Simulation summary

r2SCAN meta-GGA gives LaRh6Si3Sb (space group P-6m2, No. 187) a volume of the unit cell of 173.6 Å³ and a number of formula units Z of 1.

PET-OMat-S (machine-learned potential) predicts that CdZnO2 (space group Pmc2_1, No. 26) has a conventional cell volume of 116.5 Å³ and a number of formula units Z of 2.